| Compound | Space group | Case | Method | Remark | Result | expt. |
|---|---|---|---|---|---|---|
| CuBS2 | P21 | holes | r2SCAN + SOC | The undoped crystal's own electrons and holes change the coefficient by 10 μV/K or more up to 10¹⁸ per cm³ at 900 K, and the second set's often at heavier doping and lower temperature too. Those values hang on the gap, and on giving electrons and holes the same relaxation time. r2SCAN usually makes a gap too narrow. HSE06 gives these bands a gap of 1.96 eV | thermoelectric power (TEP) at 300 K with doping of 1e+18 per cubic centimetre 668 μV K⁻¹; thermoelectric power (TEP) at 300 K with doping of 1e+19 per cubic centimetre 471 μV K⁻¹; thermoelectric power (TEP) at 300 K with doping of 1e+20 per cubic centimetre 279 μV K⁻¹; thermoelectric power (TEP) at 300 K with doping of 1e+21 per cubic centimetre 115 μV K⁻¹ | - |
| HfNH | F-43m | at 600 K | DFT (r2SCAN) | - | percentage ratio of third-order to harmonic forces under classical thermal sampling 23; percent of heat-carrying phonon scattering due to four-phonon processes 14; coherence contribution to lattice thermal conductivity in percent 2 | - |
| MgCu₂SiSSe₃(010) surface | Cm | thickness t = 4.0 Å | DFT (PBEsol) | - | surface energy 0.49 J/m2 | - |
| CsTlSe4 | Cm | - | r2SCAN+rVV10 | - | electron effective mass for density of states calculations 2.0 m_0; effective density of states for electrons at T = 300 K 6.8e+19 cm^-3; energy distance from the lowest conduction band to the next 1.74 eV; hole mass 1.1 m_0; effective hole mass for density of states calculations 4.0 m_0; effective density of states for holes at T = 300 K 2e+20 cm^-3 | - |
| 4H-SiC | P63mc | V on C's site, site 2a at 0 0 0.19 | r2SCAN with HSE06 band edges | - | 300 K emission peak width (FWHM) for capture of a CBM electron by the +2 charge state 0.42 eV | - |
| film of P4₂/mnm ZnSb₂O₆(100) on F4̄3m YPtSb(100) | - | - | r2SCAN+rVV10 | - | W_sep 2.00 J/m2; d_min (film–substrate) 2.11 Å; interfacial dipole shift 2.59 eV | - |
| C₂H₃CuClN | P2₁/m | - | r2SCAN+D3(BJ) | - | formation energy per atom -0.13 eV per atom | - |
| Mn₂(HPO₃)F₂ | Pnma | - | r2SCAN+U | - | mean Bader effective charge QB of Mn 1.63 e; mean Bader effective charge QB of H -0.57 e; mean Bader effective charge QB of P 3.66 e; mean Bader effective charge QB of O -1.56 e; mean Bader effective charge QB of F -0.84 e | - |
| Rb₂Pu₂F₇ | Cmmm | - | DFT (r2SCAN) | - | formation energy per atom -3.57 eV per atom | - |
| AgAuTe₂Se₂ | P2/c | - | r2SCAN+rVV10 | - | C46 -7.4 GPa | - |
| C11b tungsten disilicide | - | - | hybrid DFT (HSE06) | - | computed band gap 0.00 eV | WSi2 (hexagonal, P6222): band gap = 0.4 eV (film, thermal gap from intrinsic region above 800 K, metastable phase, sheet resistivity vs temperature) |
| Sc₈Cu₂Zn | C2/m | - | DFT (r2SCAN) | - | main component Vzz of the EFG tensor at Cu -2.62 ×10²¹ V/m²; ηQ(Cu) 0.79; magnitude of e²qQ/h at the Cu site 13.9 MHz; highest Cu NQR frequency 7.65 MHz; main component Vzz of the EFG tensor at Zn 0.38 ×10²¹ V/m²; ηQ(Zn) 0.16 | - |